{"compound": "Ti4TcPtB2", "space_group": "I4/mcm, #140", "method": "r²SCAN", "formation energy [eV/atom]": -0.84}
{"compound": "chalcopyrite ZnGeP2", "system": "element: Ge", "method": "r2SCAN+rVV10, harmonic", "root-mean-square displacement of Ge along one axis at 298 K by r2SCAN with dispersion forces [Å]": 0.078}
{"compound": "Y3Cu3Sb4", "space_group": "I-43d, #220", "method": "HSE", "computed least direct gap [eV]": 0.69}
{"compound": "KPd3Si", "space_group": "Pm-3m, #221", "system": "(100) slab", "method": "r2SCAN+rVV10", "surface energy [J/m2]": 0.50}